DFT results

| compound | method | remark | result |
|---|---|---|---|
| a-Si<sub>32.3</sub>Zr<sub>7.6</sub>O<sub>21.1</sub>N<sub>39.1</sub> | r²SCAN+rVV10 | a learned potential made the glass | average Z*(N) -2.48 e; average Z*(O) -2.10 e; average Z*(Si) 3.32 e; average Z*(Zr) 4.48 e |
| a-Hf-Al-Zr-O (cation ratio Hf:Al:Zr = 48:40:12) | r²SCAN+rVV10 | a learned potential made the glass | average Z*(Al) 3.03 e; average Z*(Hf) 4.83 e; average Z*(O) -2.28 e; average Z*(Zr) 4.93 e |
| a-Hf-La-Si-O (cation ratio Hf:La:Si = 74:17:9) | r²SCAN+rVV10 | a learned potential made the glass | average Z*(Hf) 4.89 e; average Z*(La) 4.28 e; average Z*(O) -2.44 e; average Z*(Si) 3.48 e |
| a-Si:H (34 at.% H, density 2.218 g/cm³) | r²SCAN+rVV10 | a learned potential made the glass | average Z*(H) -0.68 e; average Z*(Si) 0.35 e |